First-principles data

According to r²SCAN, tetragonal Rh4PtGa5 (P4/mmm) has a lightness in the CIE L*a*b* color space of 73, a CIE a* of 3, a CIELAB b* of 2 and a chroma C* of 3.

According to r²SCAN, Sr2Ga2Al (C2/m) has a lightness in the CIE L*a*b* color space of 78, a CIE a* of -1, a CIELAB b* of -3 and a chroma C* of 3.

At the r²SCAN level, tetragonal CoRuIr2 (I4/mmm) shows a lightness in the CIE L*a*b* color space of 88, a CIE a* of 0.00, a CIELAB b* of -2 and a chroma C* of 2.

At the r²SCAN level, cubic Ir3Sn7 (Im-3m) shows a lightness in the CIE L*a*b* color space of 78, a CIE a* of -3, a CIELAB b* of -1 and a chroma C* of 3.